Within r²SCAN, PdCaP2O7 (No. 74) is found to have a static relative permittivity of 10. tetragonal NbAs(001) grown on cubic BP(110) was studied in r²SCAN+rVV10, where its shortest nearest-neighbour distance across the interface equals 2.13 Å. Al2Pd4Sc3 (No. 164) was studied in r²SCAN, where its compression modulus equals 118 GPa. MoSi2C3 (P3m1) was studied in HSE06 (remark: without LO-TO splitting), where its highest Γ-point phonon frequency equals 816 cm^-1. In experiments on Al2O3 (phase not stated), the electronic permittivity is 3.1 (square of refractive index) and the size of the birefringence is 0.008. In experiments on Al2O3 (ruby, R-3c), the refractive index is 1.77 (ruby). Rh2O3(II)-type Al2O3 was studied in r²SCAN shifted to the HSE06 gap, where its n_∞ equals 1.74, its clamped-ion dielectric permittivity ε(∞) equals 3.04, its refractive index at a wavelength of 589 nm equals 1.76, its birefringence in the long-wavelength limit equals 0.003, its 589 nm birefringence equals 0.003 and its Abbe no. equals 88. Within r²SCAN, Fe2DySiC (No. 63) is found to have an EFG V_zz (Fe) of 3.40 ×10²¹ V/m², a (V_xx − V_yy)/V_zz at the Fe site of 0.94, an EFG V_zz (Si) of 2.06 ×10²¹ V/m², a (V_xx − V_yy)/V_zz at the Si site of 0.59, an EFG V_zz (C) of -2.31 ×10²¹ V/m² and a (V_xx − V_yy)/V_zz at the C site of 0.33. Within r²SCAN, Ag4RhLa5 (No. 123) is found to have a volume of 27 Å³ per atom. Ni6Ca2SiC (No. 166) was studied in r²SCAN, where its average DOS within approximately ±0.2 eV of the Fermi level equals 0.459 states/eV per atom.